Computed values

PBEsol+DMFT gives tetragonal HfZrCo2Au2Zn2 (space group P-4m2) a largest local d moment surviving at long times in the paramagnet of 0.975 μ_B, a maximum equal-time d-shell moment of 1.582 μ_B and a ratio of the quasiparticle effective mass to the band mass of 2.824.

PBEsol+DMFT gives Li substituting for Mo in TaMoN (space group P4/nmm) (1 in 8) a largest local d moment surviving at long times in the paramagnet of 0.086 μ_B and a maximum equal-time d-shell moment of 1.731 μ_B.

PBEsol+DMFT gives cubic V3NiN (space group Pm-3m) (on the lattice of V3PtN) a largest local d moment surviving at long times in the paramagnet of 0.408 μ_B, a maximum equal-time d-shell moment of 1.918 μ_B and a ratio of the quasiparticle effective mass to the band mass of 1.637.

PBEsol+DMFT predicts that δ′-Ti2N (space group I41/amd) has a largest local d moment surviving at long times in the paramagnet of 0.041 μ_B, a maximum equal-time d-shell moment of 1.558 μ_B and a ratio of the quasiparticle effective mass to the band mass of 1.197.

PBEsol+DMFT predicts that trigonal NbSn2S5Se (space group P3m1) (-0.75% uniaxial strain along [11-20]) has a largest local d moment surviving at long times in the paramagnet of 0.234 μ_B, a maximum equal-time d-shell moment of 1.698 μ_B and a ratio of the quasiparticle effective mass to the band mass of 1.168.

PBEsol+DMFT gives WMoPd4 (space group P4/mmm) a largest local d moment surviving at long times in the paramagnet of 0.155 μ_B, a maximum equal-time d-shell moment of 1.799 μ_B and a ratio of the quasiparticle effective mass to the band mass of 1.078.

PBEsol+DMFT gives rhombohedral SrPd4O8 (space group R-3m) (+1.5% biaxial strain in the (0001) plane) a largest local d moment surviving at long times in the paramagnet of 1.495 μ_B and a maximum equal-time d-shell moment of 1.626 μ_B.

PBEsol+DMFT gives tetragonal Y2CoNi4Ge3 (space group P-4m2) a largest local d moment surviving at long times in the paramagnet of 1.258 μ_B, a maximum equal-time d-shell moment of 1.722 μ_B and a ratio of the quasiparticle effective mass to the band mass of 2.862.